DFT results

PBEsol run on SnNi3N [Pm-3m] finished: unit cell volume (Z = 1) = 57.03 Å³
PBEsol run on Nb4V2C3 [P31m] finished: unit cell volume = 115.2 Å³, number of formula units Z = 1, volume per atom = 12.80 Å³